When Y3Co7Si2 in C2/m is calculated with DFT (r2SCAN), the density of states within about 0.4 eV of the Fermi level is 0.696 states/eV per atom, the spin polarisation near the Fermi level is -30.25 % and the largest spin moment on one atom is 1.762 μB.
We ran DFT (r2SCAN) on HfCrNb2C4 in C2/m (spins alternating (110) planes) and found that its density of states within about 0.4 eV of the Fermi level is 0.300 states/eV per atom and its largest spin moment on one atom is 2.342 μB.
We ran rMS-RPBEl on LuScSe2 in P-3m1 and found that its density of states within about 0.4 eV of the Fermi level is 0.418 states/eV per atom.
We ran hybrid DFT (HSE06) on TaMo2 in P63/mmc and found that its density of states within about 0.4 eV of the Fermi level is 0.652 states/eV per atom.